Calculated properties

beta-HGaO₂ by PET-OMat-S+D3(BJ) (machine-learned potential) → unit cell volume 64.65 Å³, number of formula units Z 2, volume per atom 8.081 Å³
InAuSe₂ [P3m1] by optB88-vdW → unit cell volume (Z = 1) 116.2 Å³
GaHgTeCl [P3m1] by r²SCAN+rVV10 → unit cell volume (4 atoms) 127.8 Å³, volume per atom 31.94 Å³
AuKCl₄ [P2₁/c] by r2SCAN → unit cell volume (Z = 4) 680.9 Å³
Yb3Co [Pnma] by PET-OMat-S (machine-learned potential) (remark: doubtful: it relaxed to a cell whose proportions differ from the given one's by over 8%) → unit cell volume 381.3 Å³, number of formula units Z 4, volume per atom 23.83 Å³
Hf6NiGe2 [P-62m] by r2SCAN → unit cell volume 170.4 Å³, number of atoms in the cell 9
ordered MgTe₀.₅S₀.₅ [P4/mmm] by PET-OMAD-S (machine-learned potential) → unit cell volume (4 atoms) 87.26 Å³
wurtzite BP [P6₃mc] by PET-OMat-S (machine-learned potential) → unit cell volume (4 atoms) 47.09 Å³
SnHfSe₂Te₂ [C2/m] by rVV10 → unit cell volume (Z = 2) 359.8 Å³, volume per atom 29.98 Å³
GeSb₂Se₂Te₂ [R3m] by rev-vdW-DF2 → unit cell volume (hexagonal axes, Z = 3) 598.1 Å³
AlCdZn [P4mm] by LDA → unit cell volume (3 atoms) 51.55 Å³
InBNP [R3m] by PET-OMat-S (machine-learned potential) → unit cell volume (hexagonal axes) 169.4 Å³, number of formula units Z 3